Crystal, Method, Interfacial work of separation [J/m2], Shortest interfacial contact distance [angstrom], Contact potential difference Φ(HfSiS) − Φ(Co) [eV]
tetragonal HfSiS(001) grown on hexagonal Co(0001), r2SCAN+rVV10, 1.75, 2.16, -0.30